[r2SCAN + spin-orbit coupling] ZrCuSiAs in P4/nmm (remark: The undoped crystal's own electrons and holes change the coefficient by 10 μV/K or more up to 10²¹ per cm³ at 300 K, up to 10²¹ at 600 K and up to 10²¹ at 900 K, and the second set's often at heavier doping and lower temperature too. Those values, of which some even have their sign reversed, hang on the overlap, and on giving electrons and holes the same relaxation time. r2SCAN can close a real gap. HSE06 gives these bands no gap): undoped conductivity over relaxation time (a, 300 K) = 290 ×10¹⁸ per Ω m s, undoped conductivity over relaxation time (a, 600 K) = 290 ×10¹⁸ per Ω m s, undoped conductivity over relaxation time (a, 900 K) = 280 ×10¹⁸ per Ω m s, undoped conductivity over relaxation time (c, 300 K) = 87 ×10¹⁸ per Ω m s, undoped conductivity over relaxation time (c, 600 K) = 88 ×10¹⁸ per Ω m s, undoped conductivity over relaxation time (c, 900 K) = 90 ×10¹⁸ per Ω m s
[r2SCANh] FeLa₄Sb₂S₁₀ in Pbcm, no. 57: energy of formation = -1.70 eV/atom
[DFT-r2SCAN] PtPd₈Sr₃ in R3̄m, no. 166: plasma frequency = 2.70 eV, rms Fermi velocity = 2.64 ×10⁵ m/s, resistivity times mean free path = 20.9 ×10⁻¹⁶ Ω m², lowest plasma frequency = 2.04 eV, highest plasma frequency = 2.97 eV, resistivity times mean free path along best axis = 16.7 ×10⁻¹⁶ Ω m²
[DFT-r2SCAN] KGeON in Pca2₁, no. 29: mean Bader basin volume (K) = 19.1 Å³, mean Bader basin volume (Ge) = 8.6 Å³, mean Bader basin volume (O) = 17.9 Å³, mean Bader basin volume (N) = 15.0 Å³
[DFT-r2SCAN] La2Pt5B in I4mm: resistivity times mean free path along worst axis = 59.0 ×10⁻¹⁶ Ω m²
[DFT-r2SCAN] SrTaF7 in P21/m, (010) surface, 3.6 Å film: surface electron affinity = 2.57 eV
[DFT-r2SCAN] Ca3MgPd4 in P4/mmm: energy of formation = -0.64 eV/atom
[r2SCAN+DMFT at 600 K with a fixed double counting, paramagnetic] Sn7NbS12 in Pm, double counting: fixed, bands: r2scan, kelvin: 600: paramagnet's gap by DMFT = 0.0 eV, mass enhancement by DMFT = 1.20, electronic heat capacity coefficient γ by DMFT, per formula unit = 15.0 mJ/(mol K²), paramagnet's largest lasting local moment along one axis by DMFT = 0.39 μB, largest instantaneous local moment along one axis by DMFT = 1.68 μB
[DFT-HSE06] BiCa₂SbO₆ in C2/m, no. 12: computed smallest direct gap = 4.122 eV
[SCAN+rVV10] HfSn2S2Se4 in P3m1: hole mass (harmonic mean over directions) = 0.602 m_e
[r2SCAN+U] Cs3MnF7 in P4/mbm: bulk modulus = 27 GPa
[DFT-r2SCAN] RhYBa₂O₆ in Fm3̄m, no. 225: electrons per atom (filled shells, Ba 5p) = 5.9, band centre from the Fermi level (filled shells, Ba 5p) = -11.53 eV, electrons per atom (filled shells, Y 4d) = 1.4, band centre from the Fermi level (filled shells, Y 4d) = -3.36 eV, electrons per atom (filled shells, Rh 4d) = 6.6, band centre from the Fermi level (filled shells, Rh 4d) = -4.39 eV